First-principles data

r²SCAN+rVV10 with HSE06 band edges run on AlP(110) deposited on Ga2AsP(100) [zincblende (110)] (remark: not checked against measurements) finished: valence-band offset (AlP minus Ga2AsP) = -1.09 eV, conduction-band offset (AlP minus Ga2AsP) = -0.58 eV
r²SCAN+rVV10 with HSE06 band edges run on K2Se(110) deposited on BaTe3(001), lattice match 2 finished: valence-band offset (K2Se minus BaTe3) = -0.290 eV, conduction-band offset (K2Se minus BaTe3) = 1.29 eV
r²SCAN+rVV10 with HSE06 band edges run on SnF4(001) deposited on PbS(110), lattice match 2 finished: valence-band offset (SnF4 minus PbS) = -5.44 eV, conduction-band offset (SnF4 minus PbS) = -0.342 eV
HSE06 run on ZnSe(100) deposited on ZnGeAs2(100), lattice match 2 (remark: not checked against measurements) finished: valence-band offset (ZnSe minus ZnGeAs2) = -0.65 eV, conduction-band offset (ZnSe minus ZnGeAs2) = 0.65 eV
r²SCAN+rVV10 with HSE06 band edges run on F-43m CuBr(110) on P-4m2 AlInAs2(100) [zincblende (110)], fit 3 (remark: this method missed its lab check) finished: valence-band offset (CuBr minus AlInAs2) = -0.52 eV, conduction-band offset (CuBr minus AlInAs2) = 0.27 eV
r²SCAN+rVV10 with dielectric-dependent hybrid r²SCAN band edges run on Ga2AsP(112) [zincblende (110)] deposited on Si3Ge(112) [diamond structure (110)] (remark: not checked against measurements) finished: valence-band offset (Ga2AsP minus Si3Ge) = -0.38 eV, conduction-band offset (Ga2AsP minus Si3Ge) = 0.66 eV
r²SCAN+rVV10 with HSE06 band edges run on F-43m ZnS(110) on Fd-3m Si(100), fit 3 finished: valence-band offset (ZnS minus Si) = -1.78 eV, conduction-band offset (ZnS minus Si) = 0.513 eV; vs measured: the interface of Si with ZnS: valence band offset 0.7 eV (in size, (111) face)
HSE06 run on CuInSe2(101) deposited on AgGaSe2(101) (remark: not checked against measurements) finished: valence-band offset (CuInSe2 minus AgGaSe2) = 0.42 eV, conduction-band offset (CuInSe2 minus AgGaSe2) = -0.24 eV
r²SCAN+rVV10 with HSE06 band edges run on Fm-3m BaF2(111) on Fm-3m MgS(100) finished: valence-band offset (BaF2 minus MgS) = -4.46 eV, conduction-band offset (BaF2 minus MgS) = 0.54 eV
r²SCAN+rVV10 with HSE06 band edges run on cubic ZnS(110) deposited on MgSc2S4(110) finished: valence-band offset (ZnS minus MgSc2S4) = 0.466 eV, conduction-band offset (ZnS minus MgSc2S4) = 1.26 eV
r²SCAN+rVV10 with HSE06 band edges run on Ge2As2Te5(0001) deposited on CrGeTe3(0001) finished: valence-band offset (Ge2As2Te5 minus CrGeTe3) = 0.106 eV, conduction-band offset (Ge2As2Te5 minus CrGeTe3) = -0.101 eV
r²SCAN+rVV10 with HSE06 band edges run on P4/nmm LaCuOS(001) on P-3m1 SrZn2P2(10-11) finished: valence-band offset (LaCuOS minus SrZn2P2) = -0.647 eV, conduction-band offset (LaCuOS minus SrZn2P2) = 0.764 eV
r²SCAN+rVV10 with HSE06 band edges run on Lu2O3(100) deposited on SiO2(001) [P41212] finished: valence-band offset (Lu2O3 minus SiO2) = 1.25 eV, conduction-band offset (Lu2O3 minus SiO2) = -0.594 eV
r²SCAN+rVV10 with HSE06 band edges run on HfS3(001) deposited on LuVO4(110) finished: valence-band offset (HfS3 minus LuVO4) = 2.13 eV, conduction-band offset (HfS3 minus LuVO4) = -0.35 eV
r²SCAN+rVV10 with HSE06 band edges run on RbTmS2(0001) deposited on rhombohedral Al2O3(0001) (remark: 4f levels left out) finished: valence-band offset (RbTmS2 minus Al2O3) = 2.61 eV, conduction-band offset (RbTmS2 minus Al2O3) = -2.41 eV
r²SCAN+rVV10 with HSE06 band edges run on cubic GaN(110) deposited on Hf2N2S(0001) finished: valence-band offset (GaN minus Hf2N2S) = -0.95 eV, conduction-band offset (GaN minus Hf2N2S) = 0.30 eV